Simulation summary

Cr2Se4V in C2/m / DFT-r2SCAN / E above hull: 0.0 meV/atom / cohesive energy per atom: 4.03 eV/atom / mass density: 5.70 g cm⁻³
Hg5S4Te in P3m1 / r²SCAN+rVV10 / E_f: -0.2 eV/atom
CNNb2Ta2 in P3m1, (11-20) in-plane biaxial strain of -2% / DFT-r2SCAN / lattice parameter along the a axis: 3.082 Å / c-axis lattice parameter: 9.597 Å / mass density: 11.87 g cm⁻³ / ⟨d_NN⟩: 2.141 Å / shortest C–neighbor distance in the first coordination shell: 2.148 Å / distance from carbon to the furthest atom in its first coordination sphere: 2.195 Å
CuS2Sb in Pnma / DFT-HSE06 / calculated monolayer band gap: 1.21 eV
F16Ge7 in Cc / derived from HSE06, and from the study of self-trapping (r²SCAN+rVV10, with the carrier's self-interaction removed), with any spin-orbit correction / calculated band gap (including any spin-orbit correction) minus the self-trapped hole level depth: 2.04 eV
CuSbSe2 in R3m / r²SCAN+rVV10 / interband imaginary permittivity ε″ at 0.5 eV: 2.7 / interband imaginary permittivity ε″ at 0.75 eV: 0.80 / interband imaginary permittivity ε″ at 1 eV: 1.2 / interband imaginary permittivity ε″ at 1.25 eV: 12 / interband imaginary permittivity ε″ at 1.5 eV: 27 / interband imaginary permittivity ε″ at 2 eV: 19
Ag2InZr in F-43m / SCAN / average volume per atom: 19 A^3/atom
Sn4As3 contact to AlGaN2(000-1) / DFT-r2SCAN / areal energy density of the interface: 1.53 J m⁻²
Ge5Si8Sn in R3m, neutral H in an interstitial position, 42-atom simulation cell, with respect to the elemental phases / DFT-HSE06 (remark: doubtful: it includes the strain energy of another functional's geometry) / E_f: 1.6 eV
Gd4InIr in F-43m / DFT-r2SCAN / gadolinium 5d density of states at the Fermi energy per eV per gadolinium atom: 0.70 / gadolinium 4f density of states at the Fermi energy per eV per gadolinium atom: 0.035 / iridium 5d density of states at the Fermi energy per eV per iridium atom: 0.20 / indium 5s density of states at the Fermi energy per eV per indium atom: 0.027 / indium 5p density of states at the Fermi energy per eV per indium atom: 0.59
MgHf2Zn3 in P4/mmm, (100) surface, ending in half a plane of Zn over MgHf2 / DFT-r2SCAN / isotropic surface stress f (tensile positive): 1.5 N/m
CuZn2 in P4/nmm, using the Ag2Cu cell parameters / DFT-r2SCAN / lowest optical phonon frequency at Γ (imaginary shown as negative): 31.86 cm^-1
Au3Rb2Tl in Pmma / DFT-r2SCAN / mean Bader atomic volume of rubidium: 27.4 Å^3 / mean Bader atomic volume of gold: 29.7 Å^3 / mean Bader atomic volume of thallium: 34.3 Å^3
F6LiMoTl in C2 / r²SCAN+U shifted to the HSE06 gap / long-wavelength refractive index: 1.63 / ε_∞: 2.65 / real refractive index (589 nm): 1.67 / long-wavelength refractive-index anisotropy: 0.046 / 589 nm birefringence: 0.065 / direct absorption onset at α = 1 μm⁻¹: 2.39 eV
Pd2SbTe2 in C2/m / DFT-r2SCAN / principal EFG component V_zz at the Pd site: -4.00 ×10²¹ V/m² / asymmetry parameter of the electric field gradient at Pd: 0.46 / magnitude of C_Q(Pd): 63.9 MHz / highest zero-field quadrupole resonance frequency of the Pd nuclei: 18.4 MHz / principal EFG component V_zz at the Sb site: -21.7 ×10²¹ V/m² / asymmetry parameter of the electric field gradient at Sb: 0.76
CdPdY2 in P4/mmm / BEEF-vdW / average volume per atom: 24 A^3/atom